Calculated properties

Within r²SCAN+U, K7Mo3O13 (space group P1) is found to have a unit cell volume of 432.4 Å³ and a number of formula units Z of 1.
Within r²SCAN+rVV10, SrCaSb4 (space group P-1) is found to have a unit cell volume (12 atoms) of 364.4 Å³.
Sr4Sb2O (space group I4mm) was studied in r²SCANh, where its unit cell volume (Z = 2) equals 428.3 Å³.
BiSe4Tl3 (space group I4/mmm, No. 139) was studied in OFR2, where its unit cell volume equals 438.2 Å³, its number of formula units Z equals 2 and its volume per atom equals 27.39 Å³.
Within SevenNet-0 (machine-learned potential), Ti5VAg8 (space group Cmmm) (remark: not the ground state) is found to have a unit cell volume of 488.2 Å³ and a number of formula units Z of 2.
Within HSE06+D3, wurtzite MgS (space group P63mc, No. 186) is found to have a unit cell volume (Z = 2) of 87.28 Å³.
Within r2SCAN meta-GGA, La2O5S2Sn2 (space group I4/mmm, No. 139) is found to have a unit cell volume of 387.9 Å³ and a number of formula units Z of 2.
Al2Ga3InN6 (space group Cm, No. 8) was studied in GGA-PBE, where its unit cell volume equals 288.8 Å³ and its number of formula units Z equals 2.
Sn13Y5 (space group Immm, No. 71) was studied in r2SCAN meta-GGA, where its unit cell volume equals 948.6 Å³ and its number of atoms in the cell equals 36.
Bi4P2SeTe5 (space group P3m1, No. 156) was studied in GGA-PBEsol, where its unit cell volume equals 347.6 Å³ and its number of formula units Z equals 1.
Cl2CoO8 (space group R-3, No. 148) was studied in rVV10, where its unit cell volume (hexagonal axes) equals 428.9 Å³, its number of formula units Z equals 3 and its volume per atom equals 13.00 Å³.
Within r2SCAN meta-GGA, AlCs2F6Li (space group R-3m, No. 166) is found to have a unit cell volume (hexagonal axes, Z = 6) of 924.0 Å³.
Within r2SCAN meta-GGA, AuBe3Ir2 (space group P4/mmm, No. 123) is found to have a unit cell volume of 68.76 Å³ and a number of formula units Z of 1.
BaHfO7V2 (space group Imma, No. 74) was studied in PET-OMat-S (machine-learned potential), where its unit cell volume equals 552.6 Å³ and its number of atoms in the cell equals 44.
Ag2CuHf (space group Cmcm, No. 63) was studied in r2SCAN meta-GGA, where its unit cell volume equals 270.4 Å³ and its number of atoms in the cell equals 16.
Hg4Mg2PbS7 (space group R3m, No. 160) was studied in r2SCAN meta-GGA, where its unit cell volume (hexagonal axes, Z = 3) equals 1102 Å³.